Within r2SCAN+rVV10, monoclinic Ca4NF5 (space group P2/m) is found to have a density of 3.18 g/cm³, an energy above competing phases of 49 meV/atom and a cohesive energy of 5.26 eV/atom.
trigonal InGe2O6 (space group P-31m) was studied in r2SCAN+rVV10, where its density equals 6.19 g/cm³, its energy above competing phases equals 116 meV/atom and its cohesive energy equals 4.76 eV/atom.
monoclinic SnPt2STe3Se2 (space group Cm) was studied in r2SCAN+D3(BJ), where its density equals 7.983 g/cm³, its mean distance to the nearest neighbour equals 2.576 Å, its lattice constant a equals 19.95 Å, its lattice constant b equals 3.859 Å, its lattice constant c equals 5.845 Å and its β of the conventional cell equals 90.88 °.
amorphous Ti0.56Al0.44O1.78 was studied in r2SCAN+rVV10 (remark: a learned potential made the glass), where its density equals 3.62 g/cm³.
Within r²SCAN, cubic Ir2BeSi (space group Fm-3m) is found to have a density of 14.80 g/cm³, an energy above competing phases of 63 meV/atom, a cohesive energy of 6.36 eV/atom and a states at Fermi level of 0.27 per eV per atom.
NaLa4As2Te3 (space group R-3m) was studied in r²SCAN, where its density equals 5.68 g/cm³, its energy above competing phases equals 20 meV/atom, its cohesive energy equals 4.72 eV/atom and its states at Fermi level equals 0.29 per eV per atom.
Within r2SCAN+rVV10, amorphous Ge0.22Te0.15S0.63 (remark: a learned potential made the glass) is found to have a density of 3.108 g/cm³, a Young's modulus of 13.514 GPa, a mean coordination of 2.467, a mean bond length of 2.282 Å and a formation energy of -0.153 eV/atom.
trigonal Ti2ReCoNiGa (space group P3m1) was studied in r²SCAN, where its density equals 9.70 g/cm³, its energy above competing phases equals 36 meV/atom, its cohesive energy equals 5.33 eV/atom and its states at Fermi level equals 0.24 per eV per atom.
Within r²SCAN, monoclinic La4CoSn (space group C2/m) is found to have a density of 6.76 g/cm³.
amorphous In0.35Zn0.25Ge0.21Sn0.19O1.575 was studied in r2SCAN+rVV10 (remark: a learned potential made the glass), where its density equals 6.06 g/cm³.
Within r2SCAN+rVV10, amorphous In2O3–SnO2–ZnO (80.5 mol% In2O3, 16.5 mol% SnO2, 3.1 mol% ZnO) (remark: a learned potential made the glass) is found to have a density of 6.89 g/cm³.
Ba31ScO31N (space group P4mm) was studied in r2SCAN0, where its density equals 6.01 g/cm³ and its energy above competing phases equals 37 meV/atom.
Within r²SCAN, orthorhombic Cu7Ge (space group Pmmn) is found to have a density of 9.04 g/cm³, an energy above competing phases of 11 meV/atom, a cohesive energy of 3.88 eV/atom and a states at Fermi level of 0.29 per eV per atom.
amorphous Zn0.65In0.22W0.07Si0.06O1.31 was studied in r2SCAN+rVV10 (remark: a learned potential made the glass), where its density equals 5.941 g/cm³, its Young's modulus equals 89.462 GPa, its mean coordination of the cations equals 4.665, its mean bond length equals 2.008 Å and its formation energy equals -1.796 eV/atom.
Within r²SCAN, rhombohedral CaRh2RuO6 (space group R3) is found to have a density of 6.47 g/cm³.
tetragonal Sr8Bi5I (space group I-4) was studied in r2SCAN+rVV10, where its density equals 5.98 g/cm³, its energy above competing phases equals -31 meV/atom and its cohesive energy equals 3.38 eV/atom.
HfVGa (space group I4/mmm) was studied in r2SCAN+rVV10, where its density equals 9.90 g/cm³, its energy above competing phases equals 18 meV/atom, its cohesive energy equals 5.32 eV/atom and its states at Fermi level equals 0.72 per eV per atom.
Within r²SCAN, β-nickel(II) sulfide is found to have a density of 5.43 g/cm³, an energy above competing phases of 32 meV/atom, a cohesive energy of 4.26 eV/atom and a states at Fermi level of 0.38 per eV per atom. Experimentally, it has a density of 5.5 g/cm³ (millerite, specific gravity) and a cohesive energy of 4.12 eV per atom (millerite).
Within r²SCAN, Sr2Ca8Mg (space group C2/m) is found to have a density of 1.82 g/cm³.
Within r²SCAN, Co3Ir3Al5Ge (space group Cmm2) is found to have a density of 10.60 g/cm³, a mean distance to the nearest neighbour of 2.484 Å, a lattice constant a of 4.132 Å, a lattice constant b of 12.39 Å, a lattice constant c of 5.881 Å and a mean distance from the Ir site to its 14 nearest neighbours of 2.738 Å.
Within r²SCAN, triclinic Cu3Ga2Al9O18 (space group P-1) is found to have a density of 4.55 g/cm³, an energy above competing phases of 47 meV/atom and a cohesive energy of 5.83 eV/atom.
Within r²SCAN, monoclinic Na2ScInSe4 (space group P2/m) is found to have a density of 4.60 g/cm³, an energy above competing phases of 17 meV/atom and a cohesive energy of 3.75 eV/atom.
Within r²SCAN, rhombohedral MgAlAsSe (space group R3m) is found to have a density of 3.48 g/cm³ and a cohesive energy of 3.67 eV/atom.
hexagonal Zr6VSb2 (space group P-62m) was studied in r²SCAN, where its density equals 7.06 g/cm³.